We ran SevenNet-l3i5 (machine-learned potential) on Ga2Al3N5 (#119) and found that its unit cell volume is 221.3 Å³ and its number of formula units Z is 2.